MgB2O4 (space group #15), element: B, hole: whole by r2SCAN, with a whole hole → B K-edge E_0 (first inflection, FCH) 196.5 eV, position of the first B K-edge XANES peak (full core hole) 196.9 eV, absorption cross-section at the first B K-edge peak with a full core hole 11.215 Mb, energy of the strongest B K-edge peak (full core hole) 196.9 eV